First-principles data

Within r²SCAN+SOC, tetragonal In3Rh4Mg in No. 139 is found to have a ΔEf of -0.59 eV per atom. Within r²SCAN+rVV10, orthorhombic LaRbSiS4 in No. 62 is found to have a ΔEf of -1.72 eV per atom. hexagonal AuPt5 in No. 189 was studied in SevenNet-l3i5 (machine-learned potential), where its ΔEf equals 0.06 eV per atom. trigonal ZrBaP2O8 in No. 164 was studied in DFT-PBEsol, where its ΔEf equals -2.91 eV per atom.